DFT results

Calculations on terbium vanadate (I41/amd) with HSE06 yield a volume of the unit cell of 321.8 Å³ and a number of formula units Z of 4.
With PBEsol, we obtain for YNb3C3 (P1) a conventional cell volume of 285.2 Å³, a number of formula units Z of 3 and a volume per atom of 13.58 Å³.
With r2SCAN+rVV10, we obtain for Ac2SnCl2 (P-3m1) a volume of the unit cell (5 atoms) of 168.2 Å³ and a volume per atom of 33.64 Å³.
Calculations on AlMo (R-3m) with PET-OMat-S (machine-learned potential) yield a cell volume (hexagonal axes, 6 atoms) of 93.75 Å³.
Calculations on strontium titanate (R3m) with HSE06 yield a unit cell volume (hexagonal axes, Z = 3) of 178.0 Å³.
Calculations on Ca2Zn3Al (Fmmm) with r2SCAN yield a unit cell volume of 1044 Å³ and a number of formula units Z of 8.
Calculations on nitrogen dioxide (P-1) with r2SCAN+D4 yield a unit-cell volume (Z = 4) of 158.4 Å³.
Calculations on MgNi3Si2 (P63/mmc) with r2SCAN yield a unit cell volume of 147.0 Å³, a number of atoms in the cell of 12 and a volume per atom of 12.25 Å³.